Simulation summary

When NaLi3Sr2S4 (space group No. 8) is calculated with r2SCAN, the cell volume V is 432.5 Å³ and the number of formula units Z is 2.
When SnSHCl (space group No. 160) is calculated with rev-vdW-DF2 (remark: doubtful: it relaxed to a cell whose proportions differ from the given one's by over 8%), the cell volume (hexagonal axes, 12 atoms) is 216.8 Å³.
We ran r2SCAN on BaCrHfO6 (space group No. 2) and found that its volume of the unit cell (Z = 8) is 1029 Å³.
When Zn2HgO3 (space group No. 12) is calculated with HSE06, the cell volume is 145.7 Å³ and the number of formula units Z is 2.
We ran BLYP on AgVGe (space group P4/nmm) and found that its conventional cell volume (Z = 2) is 108.6 Å³.
When TiO(C2O4) (space group No. 44) is calculated with r2SCAN+D4, the cell volume V is 205.6 Å³ and the number of atoms in the cell is 16.
When PNO (space group No. 24) is calculated with PBEsol, the cell volume V (Z = 4) is 151.0 Å³.
When ditantalum silicide (Ta2Si) (space group No. 140) is calculated with r2SCAN, the conventional cell volume is 192.5 Å³, the number of formula units Z is 4 and the volume per atom is 16.04 Å³.
We ran SevenNet-l3i5 (machine-learned potential) on Hg2Zn3O5 (space group R3m) and found that its unit cell volume (hexagonal axes) is 436.3 Å³ and its number of atoms in the cell is 30.
We ran PET-OMAD-S (machine-learned potential) on Cu2Ga4P2Se3S (space group No. 5) and found that its conventional cell volume (24 atoms) is 490.3 Å³.
We ran PET-OMat-S (machine-learned potential) on AsAgSe2 (space group No. 166) and found that its unit-cell volume (hexagonal axes, Z = 3) is 262.0 Å³.
We ran PBE+D3 on InGa6As2Sb5 (space group No. 160) and found that its conventional cell volume (hexagonal axes, 42 atoms) is 1209 Å³.